Computed values

cubic Sr2ZrRuO6 (Fm-3m, no. 225)
functional: mTASK
net magnetic moment μ: 0.20 μB/atom

BaYAuTe2Se (Cmcm), holes
functional: r2SCAN + spin-orbit coupling
remark: The undoped crystal's own electrons and holes change the coefficient by 10 μV/K or more up to 10¹⁸ per cm³ at 900 K, and the second set's often at heavier doping and lower temperature too. Those values hang on the gap, and on giving electrons and holes the same relaxation time. r2SCAN usually makes a gap too narrow. HSE06 gives these bands a gap of 1.18 eV
Seebeck coefficient at 900 K and a carrier concentration of 1e+18 cm⁻³: 500 μV K⁻¹
Seebeck coefficient at 900 K and a carrier concentration of 1e+19 cm⁻³: 359 μV K⁻¹
Seebeck coefficient at 900 K and a carrier concentration of 1e+20 cm⁻³: 187 μV K⁻¹
Seebeck coefficient at 900 K and a carrier concentration of 1e+21 cm⁻³: 77 μV K⁻¹

In2CrF8 (C2/m)
functional: r2SCAN+U
pressure coefficient of the band gap dE_g/dP: -89.0 meV/GPa
calculated ∂Eg/∂(ln V): 6.62 eV
calculated volume deformation potential of the minimum direct band gap: 6.12 eV
logarithmic derivative of the magnetic moment with respect to volume: 0.01
bulk modulus −V(∂P/∂V): 74.4 GPa

Sr2MgNi4Sn3 (P-4m2)
functional: r2SCAN
electronic density of states at the Fermi level N(EF): 0.65 per eV per atom

hexagonal Au2Sb(11-20) surface (P63/mmc, no. 194), 4.2-Å-thick slab
functional: r2SCAN
surface energy: 0.46 J/m^2

orthorhombic Ba2Au3Zn2 (Cmcm, no. 63)
functional: r2SCAN
average Bader volume of Ba: 26.1 Å3
average Bader volume of Au: 30.2 Å3
average Bader volume of Zn: 18.3 Å3

monoclinic Mg2SnTa2O8 (C2/c, no. 15)
functional: r2SCAN
E_above_hull: 100 meV atom⁻¹
cohesion energy: 6.24 eV atom⁻¹
crystal density: 6.71 g cm⁻³
formation energy E_f calculated with spin–orbit coupling (SOC): -2.751 eV atom⁻¹

orthorhombic K2CuNbSe4(100) surface (Fddd, no. 70), 5.7-Å-thick slab
functional: HISS
calculated lowest direct band-gap energy E_dir: 1.452 eV